- lanthanum iridium zinc antimonide (La₂Ir₃ZnSb₄) [P-4m2]: DFT (r2SCAN) unscreened plasma energy of free electrons 3.95 eV, least unscreened plasma energy over polarisations 2.52 eV, lowest plasmon 15.31 eV, sunlight absorbed by an opaque piece 49 %, daylight through a 10 nm film 33 %, width of hyperbolic range 0.00 eV
- dysprosium rhodium germanide (Dy₂Rh₃Ge₅) [Ibam]: DFT (r2SCAN) unscreened plasma energy of free electrons 2.70 eV, least unscreened plasma energy over polarisations 2.40 eV, lowest plasmon 17.28 eV, sunlight absorbed by an opaque piece 48 %, daylight through a 10 nm film 30 %, width of hyperbolic range 0.00 eV
- Ag5PdTe6 [C2/m]: r2SCAN+rVV10 unscreened plasma energy of free electrons 4.29 eV, least unscreened plasma energy over polarisations 3.36 eV, lowest plasmon 2.74 eV, width of clear window above plasmon 0.00 eV, plasmonic quality −ε1/ε2 at 633 nm 1.5, sunlight absorbed by an opaque piece 31 %
- Sr2Cu4Zn5 [C2/m]: DFT (r2SCAN) unscreened plasma energy of free electrons 4.20 eV, least unscreened plasma energy over polarisations 3.50 eV, lowest plasmon 10.75 eV, plasmonic quality −ε1/ε2 at 633 nm 1.3, sunlight absorbed by an opaque piece 26 %, daylight through a 10 nm film 35 %
- Nd₃Ni₂Sn₇ intermetallic [Cmmm]: DFT (r2SCAN) unscreened plasma energy of free electrons 3.44 eV, least unscreened plasma energy over polarisations 2.68 eV, lowest plasmon 13.74 eV, plasmonic quality −ε1/ε2 at 633 nm 0.20, sunlight absorbed by an opaque piece 38 %, daylight through a 10 nm film 22 %
- V₂CSb [P6₃/mmc]: DFT (r2SCAN) unscreened plasma energy of free electrons 3.50 eV, least unscreened plasma energy over polarisations 3.16 eV, lowest plasmon 17.92 eV, plasmonic quality −ε1/ε2 at 633 nm 0.24, sunlight absorbed by an opaque piece 40 %, daylight through a 10 nm film 28 %
- Ca₂Rh₅Ga₂Sn intermetallic [P4/mbm]: DFT (r2SCAN) unscreened plasma energy of free electrons 2.80 eV, least unscreened plasma energy over polarisations 2.53 eV, lowest plasmon 12.53 eV, plasmonic quality −ε1/ε2 at 633 nm 0.12, sunlight absorbed by an opaque piece 47 %, daylight through a 10 nm film 29 %
- erbium molybdenum boride (ErMoB₃) [P2₁/m]: DFT (r2SCAN) unscreened plasma energy of free electrons 3.48 eV, least unscreened plasma energy over polarisations 3.09 eV, lowest plasmon 20.12 eV, sunlight absorbed by an opaque piece 47 %, daylight through a 10 nm film 26 %, width of hyperbolic range 0.00 eV
- SrAg2Ga [Pnma]: DFT (r2SCAN) unscreened plasma energy of free electrons 2.66 eV, least unscreened plasma energy over polarisations 1.93 eV, lowest plasmon 8.58 eV, plasmonic quality −ε1/ε2 at 633 nm 0.23, sunlight absorbed by an opaque piece 38 %, daylight through a 10 nm film 22 %
- CaNi4As2 [P42/mnm]: DFT (r2SCAN) unscreened plasma energy of free electrons 3.17 eV, least unscreened plasma energy over polarisations 2.95 eV, lowest plasmon 17.37 eV, plasmonic quality −ε1/ε2 at 633 nm 0.17, sunlight absorbed by an opaque piece 41 %, daylight through a 10 nm film 32 %
- SrMg₂Au₃ intermetallic [Cmcm]: DFT (r2SCAN) unscreened plasma energy of free electrons 4.44 eV, least unscreened plasma energy over polarisations 4.17 eV, lowest plasmon 8.37 eV, plasmonic quality −ε1/ε2 at 633 nm 0.72, sunlight absorbed by an opaque piece 31 %, daylight through a 10 nm film 32 %
- α-ThSi2-type americium disilicide: DFT (r2SCAN) unscreened plasma energy of free electrons 2.29 eV, least unscreened plasma energy over polarisations 1.95 eV, lowest plasmon 15.72 eV, sunlight absorbed by an opaque piece 44 %, daylight through a 10 nm film 22 %, width of hyperbolic range 0.00 eV
- Hf₂ZrPd₉ intermetallic [P4/mmm]: DFT (r2SCAN) unscreened plasma energy of free electrons 2.34 eV, least unscreened plasma energy over polarisations 1.94 eV, lowest plasmon 9.68 eV, sunlight absorbed by an opaque piece 45 %, daylight through a 10 nm film 9 %, width of hyperbolic range 0.00 eV
- La₄Ni₃Zn intermetallic [Pmm2]: DFT (r2SCAN) unscreened plasma energy of free electrons 3.21 eV, least unscreened plasma energy over polarisations 2.43 eV, lowest plasmon 11.77 eV, plasmonic quality −ε1/ε2 at 633 nm 0.15, sunlight absorbed by an opaque piece 39 %, daylight through a 10 nm film 23 %
- HfFeRh₄Zn₂ intermetallic [P4/mmm]: DFT (r2SCAN) unscreened plasma energy of free electrons 3.38 eV, least unscreened plasma energy over polarisations 2.87 eV, lowest plasmon 14.05 eV, sunlight absorbed by an opaque piece 44 %, daylight through a 10 nm film 19 %, width of hyperbolic range 0.00 eV
- LaSc₂Zn₉ intermetallic [R-3m]: DFT (r2SCAN) unscreened plasma energy of free electrons 4.05 eV, least unscreened plasma energy over polarisations 3.93 eV, lowest plasmon 13.14 eV, plasmonic quality −ε1/ε2 at 633 nm 0.27, sunlight absorbed by an opaque piece 38 %, daylight through a 10 nm film 28 %
- copper gold germanide (CuAu₃Ge) [P2₁/m]: DFT (r2SCAN) unscreened plasma energy of free electrons 5.74 eV, least unscreened plasma energy over polarisations 4.22 eV, lowest plasmon 12.70 eV, plasmonic quality −ε1/ε2 at 633 nm 0.49, sunlight absorbed by an opaque piece 31 %, daylight through a 10 nm film 20 %
- strontium zinc gallium germanide (Sr₂ZnGa₃Ge₄) [P-4m2]: DFT (r2SCAN) unscreened plasma energy of free electrons 5.59 eV, least unscreened plasma energy over polarisations 1.18 eV, lowest plasmon 13.55 eV, sunlight absorbed by an opaque piece 39 %, daylight through a 10 nm film 19 %, width of hyperbolic range 0.43 eV
- La₂NiZn₃Ga₄ intermetallic [P-4m2]: DFT (r2SCAN) unscreened plasma energy of free electrons 4.39 eV, least unscreened plasma energy over polarisations 3.82 eV, lowest plasmon 13.38 eV, plasmonic quality −ε1/ε2 at 633 nm 0.16, sunlight absorbed by an opaque piece 39 %, daylight through a 10 nm film 23 %
- Ca₃MgCu intermetallic [P2₁/m]: DFT (r2SCAN) unscreened plasma energy of free electrons 3.72 eV, least unscreened plasma energy over polarisations 3.16 eV, lowest plasmon 9.36 eV, plasmonic quality −ε1/ε2 at 633 nm 2.0, sunlight absorbed by an opaque piece 23 %, daylight through a 10 nm film 57 %
- TaWB [Cmcm]: DFT (r2SCAN) unscreened plasma energy of free electrons 4.68 eV, least unscreened plasma energy over polarisations 4.51 eV, sunlight absorbed by an opaque piece 43 %, daylight through a 10 nm film 21 %, width of hyperbolic range 0.00 eV, mean interband ε2 from 800 to 2500 nm 36
- CrPdAl₂ intermetallic [P4/mmm]: DFT (r2SCAN) unscreened plasma energy of free electrons 3.61 eV, lowest plasmon 17.94 eV, sunlight absorbed by an opaque piece 51 %, daylight through a 10 nm film 28 %, width of hyperbolic range 0.00 eV, mean interband ε2 from 800 to 2500 nm 21
- MnFe4 [I4/m]: DFT (r2SCAN) unscreened plasma energy of free electrons 5.74 eV, least unscreened plasma energy over polarisations 5.49 eV, lowest plasmon 7.05 eV, plasmonic quality −ε1/ε2 at 633 nm 0.06, sunlight absorbed by an opaque piece 40 %, daylight through a 10 nm film 28 %
- IrLa₄AsS₂ [P2/m]: r2SCAN+rVV10 unscreened plasma energy of free electrons 2.38 eV, least unscreened plasma energy over polarisations 1.95 eV, lowest plasmon 11.82 eV, sunlight absorbed by an opaque piece 66 %, daylight through a 10 nm film 47 %, width of hyperbolic range 0.06 eV
- La₂MgPt₃Zn₄ intermetallic [P-4m2]: DFT (r2SCAN) unscreened plasma energy of free electrons 4.11 eV, least unscreened plasma energy over polarisations 2.82 eV, lowest plasmon 12.26 eV, plasmonic quality −ε1/ε2 at 633 nm 0.65, sunlight absorbed by an opaque piece 36 %, daylight through a 10 nm film 36 %
- CaMgInGa intermetallic [F-43m]: DFT (r2SCAN) unscreened plasma energy of free electrons 4.02 eV, lowest plasmon 11.93 eV, plasmonic quality −ε1/ε2 at 633 nm 2.3, sunlight absorbed by an opaque piece 20 %, daylight through a 10 nm film 41 %, mean interband ε2 from 800 to 2500 nm 52
- Ba₅Rh₂Au intermetallic [I4/mcm]: DFT (r2SCAN) unscreened plasma energy of free electrons 2.08 eV, least unscreened plasma energy over polarisations 1.99 eV, lowest plasmon 7.79 eV, plasmonic quality −ε1/ε2 at 633 nm 0.07, sunlight absorbed by an opaque piece 47 %, daylight through a 10 nm film 30 %
- D03 tricopper antimonide: DFT (r2SCAN) unscreened plasma energy of free electrons 4.77 eV, lowest plasmon 13.60 eV, plasmonic quality −ε1/ε2 at 633 nm 0.04, sunlight absorbed by an opaque piece 35 %, daylight through a 10 nm film 10 %, mean interband ε2 from 800 to 2500 nm 33
- Sc₂Mg₅Al intermetallic [Amm2]: DFT (r2SCAN) unscreened plasma energy of free electrons 3.55 eV, least unscreened plasma energy over polarisations 3.43 eV, lowest plasmon 12.21 eV, plasmonic quality −ε1/ε2 at 633 nm 0.47, sunlight absorbed by an opaque piece 37 %, daylight through a 10 nm film 27 %
- iron rhodium silicide (Fe₃Rh₄Si) [I4/mmm]: DFT (r2SCAN) unscreened plasma energy of free electrons 4.33 eV, least unscreened plasma energy over polarisations 4.23 eV, lowest plasmon 17.38 eV, sunlight absorbed by an opaque piece 43 %, daylight through a 10 nm film 18 %, width of hyperbolic range 0.00 eV
- Zr₂VMn₃ intermetallic [R-3m]: DFT (r2SCAN) unscreened plasma energy of free electrons 2.52 eV, least unscreened plasma energy over polarisations 2.21 eV, lowest plasmon 17.75 eV, sunlight absorbed by an opaque piece 44 %, daylight through a 10 nm film 20 %, width of hyperbolic range 0.00 eV
- HfNiPd [Amm2]: DFT (r2SCAN) unscreened plasma energy of free electrons 3.62 eV, least unscreened plasma energy over polarisations 2.11 eV, lowest plasmon 11.74 eV, sunlight absorbed by an opaque piece 48 %, daylight through a 10 nm film 23 %, width of hyperbolic range 0.00 eV